Q: What does r2SCAN+rVV10 give for tetragonal CoPt (101) on a tetragonal MnIr (101) substrate?
A: The ideal work of separation is 4.64 J m⁻², the smallest cross-interface atomic separation is 2.62 Å and the CPD is 0.113 eV.

Q: What does r2SCAN+rVV10 give for La4Sb2PS (P2/m)?
A: The reflectance at a wavelength of 450 nm is 34 %, the reflectance at a wavelength of 550 nm is 31 %, the reflectance at a wavelength of 633 nm is 31 % and the reflectance at a wavelength of 650 nm is 32 %.

Q: What does HSE03 give for the (100) facet of RbBa2TaO5 (#71) (6.1-Å-thick slab)?
A: The CBM depth below vacuum is 1.2 eV.

Task: estimate the Stillinger-Weber (force field) result for Hg2Cd4S3Se3 (#156) (ε_biax = -0.8% in the (0001) plane).
Answer: elastic strain energy 1.266 meV atom⁻¹ and half-trace of the in-plane stress tensor (compression negative) -0.972 GPa